Computed values

| Crystal | Symmetry | Functional | Copper interstitial migration energy along the most favorable pathway [eV] |
|---|---|---|---|
| Zr<sub>3</sub>GeO<sub>8</sub> | #121 | r2SCAN (on a learned potential's structures, which DFT didn't relax again where its forces were small, with any size correction from that potential's own relaxations) | 1.17 |